First-principles data

1. Cs2NpS2Cl2 (I4/mmm), 237Np Mössbauer spectrum: r2SCAN+rVV10 Np IS vs. NpAl$_2$ -3 mm/s